First-principles data

BaMgPtZn2 (Imm2) was studied in r2SCAN meta-GGA, where its ħω_p equals 4.56 eV, its rms band velocity at the Fermi level equals 6.13 ×10⁵ m/s, its interconnect figure of merit ρλ equals 15.9 ×10⁻¹⁶ Ω m², its minimum plasma frequency equals 3.99 eV, its Drude plasma energy (maximum over directions) equals 4.96 eV and its figure of merit ρλ along the optimal transport axis equals 13.0 ×10⁻¹⁶ Ω m².

Within r2SCAN+D4, monoclinic C18H10Cl2O2S2 (P21/c) is found to have an E_f of -0.16 eV per atom.

Within mBEEF, hexagonal HfTi2S3 (P-62c) is found to have an electronic density of states near the Fermi level (within about 0.4 eV) of 0.211 states/eV per atom and an energy relative to the composition-weighted average of TiS and HfS in their P-6m2 forms of 7.380 meV/atom.

hexagonal ScPO4 (P6222) (cell parameters taken from AlPO4) was studied in evGW@r2SCAN, where its computed Eg^dir equals 8.765 eV.

Within r2SCAN meta-GGA, orthorhombic Sr3Zn9Al2 (Immm) is found to have a V/N of 20.1 A^3/atom.

Within r2SCAN meta-GGA, monoclinic ordered Ta0.5Nb0.5Co (P21/m) is found to have a density of states at the Fermi energy including spin-orbit interaction of 0.41 per eV per atom and a cohesive energy per atom with spin-orbit coupling (SOC) of 5.89 eV per atom.

tetragonal Ca2IrCuN (P4/mmm) was studied in r2SCAN meta-GGA, where its calcium 3d density of states at the Fermi energy per eV per calcium atom equals 0.33, its iridium 5d density of states at the Fermi energy per eV per iridium atom equals 0.37, its copper 3d density of states at the Fermi energy per eV per copper atom equals 0.043 and its nitrogen 2p density of states at the Fermi energy per eV per nitrogen atom equals 0.21.

rhombohedral MoPd3 (R-3m) was studied in r2SCAN+rVV10, where its E_f equals -0.03 eV per atom.

rhombohedral CrSb3(PO4)6 (R3) was studied in r2SCAN+U, where its elastic constant C11 equals 139 GPa, its elastic constant C12 equals 19.9 GPa, its elastic constant C13 equals 54.2 GPa, its elastic constant C33 equals 119 GPa, its elastic constant C44 equals 60.3 GPa and its elastic constant C14 equals -9.6 GPa.

orthorhombic SrFe2OS2 (Pmmn) was studied in r2SCAN meta-GGA, where its B0 equals 60 GPa.

the monoclinic CsCO2N6 (010) surface (P21/c) (terminated by O over CsN, from the bulk band edges) was studied in HSE06 hybrid DFT, where its surface electron affinity χ equals 2.57 eV.

orthorhombic Rb3TaO4 (Pnma) was studied in r2SCAN meta-GGA, where its V/N equals 21.8 A^3/atom.